* Ba2NdAlO5 (P21): DFT-r2SCAN formation energy per atom -3.25 eV/atom
* PbCu2O3 (Cmmm): MACE-MPA-0 (machine-learned potential) B_0 81 GPa
* YNiIr2Si2 (Imma): DFT-r2SCAN reflectance at a wavelength of 450 nm 46 %, reflectance at a wavelength of 550 nm 47 %, reflectance at a wavelength of 633 nm 53 %, reflectance at a wavelength of 650 nm 53 %
* AlB2-type MnB2: PBE+D3 unit-cell parameter a 2.979 Å, cell length c 2.905 Å; vs measured: a = 3.007, c = 3.037 Å (AlB2 type)
* AgAuSb (F-43m): DFT-r2SCAN ε_1 at 633 nm -1.7, ε″(633 nm) 7.6
* Al6AsPS4 (C2/m): DFT-r2SCAN lowest optical phonon frequency at Γ (imaginary shown as negative) 57.34 1/cm
* C5H11NO2 (P2_1/c), P = 4 GPa: HSE06+D3(BJ) calculated band gap E_g 7.50 eV
* La2Bi4O9 (C2): DD-r2SCANH with spin-orbit coupling calculated band gap E_g 2.94 eV
* Hf2Ta3VC4 (C2): DFT-PBEsol (remark: doubtful: it relaxed to a cell whose proportions differ from the given one's by over 8%) mean atomic volume 13.1 A^3/atom
* Sr3Ti2TaO9 (P-3m1): r2SCAN+U B_0 182 GPa
* Fe5Sn (C2/m), (010) facet: DFT-r2SCAN surface energy per unit area 1.84 J/m²
* BeNi7Sn8(BO3)16 (R-3), temperature: 300: PET-OMat, anharmonic (SCPH), at 300 K, on a structure that the potential relaxed and DFT didn't V(300 K) from SCPH with an ML potential 9.81 A^3/atom